r²SCAN+U+rVV10 shifted to the HSE06 gap run on BiMnCl6 (space group C2) finished: 589 nm index of refraction with vibration direction nearly normal to (001) = 1.87, RI at 589 nm (along b) = 2.06, RI at 589 nm (vibration direction 4° from a) = 2.18